(10-10)-oriented sulfur surface in P3221 by r2SCAN+rVV10 => surface formation energy 0.16 J m⁻²
(021)-oriented Gd2Fe3Ni7 surface in Cmmm by r2SCAN => surface formation energy 2.01 J m⁻²